DFT results

PtAlSi (space group F-43m), (110) surface, ending in half a plane of PtAlSi over PtAlSi by DFT-r2SCAN → outer atoms move out from slab middle (Pt) -0.21 Å, outer atoms move out from slab middle (Al) -0.29 Å, outer atoms move out from slab middle (Si) -0.20 Å
Na<sub>2</sub>UO<sub>2</sub>(BO<sub>3</sub>) (space group Cmcm), (001) facet, outermost layer a half-occupied layer of Na, subsurface O by r²SCAN+U → outer atoms move out from slab middle (Na) -0.49 Å
BaMn2P2 (space group I4/mmm), (101) surface, ending in P over Mn by DFT-r2SCAN → outer atoms move out from slab middle (P) -0.11 Å
zirconium oxyphosphate (100) surface (space group Cmce), outermost layer 2 O, subsurface Zr<sub>2</sub>O<sub>5</sub>P<sub>2</sub> by DFT-r2SCAN → outer atoms move out from slab middle (O) -0.04 Å